Simulation summary

Q: What does r2SCAN give for FeCoAs (P-62m)?
A: The magnetic moment is 0.00 μB/atom.

Task: estimate the HSE06+SOC result for n-type carriers in ScVO4 (Cmcm).
Answer: Seebeck coefficient at 300 K (doping 1e+18 per cm³) -518 μV/K, Seebeck coefficient at 300 K (doping 1e+19 per cm³) -322 μV/K, Seebeck coefficient at 300 K (doping 1e+20 per cm³) -143 μV/K and Seebeck coefficient at 300 K (doping 1e+21 per cm³) -54 μV/K

Q: What does r2SCAN give for a crystalline Nb3ScN4/amorphous HfO2 stack, interfacial oxygen 7 nm⁻² (remark: a learned potential made the glass)?
A: The work function of the parted electrode is 5.564 eV.

Q: What does r2SCAN+SOC give for mobile holes (h⁺) in TlPt2S3 (P-3m1) (remark: The undoped crystal's own electrons and holes change the coefficient by 10 μV/K or more up to 10¹⁹ per cm³ at 900 K, and the second set's often at heavier doping and lower temperature too. Those values hang on the gap, and on giving electrons and holes the same relaxation time. r2SCAN usually makes a gap too narrow. HSE06 gives these bands a gap of 1.51 eV)?
A: The highest power factor over relaxation time (300 K) is 21 ×10¹⁰ W/(m K² s), the highest power factor over relaxation time (600 K) is 36 ×10¹⁰ W/(m K² s) and the highest power factor over relaxation time (900 K) is 39 ×10¹⁰ W/(m K² s).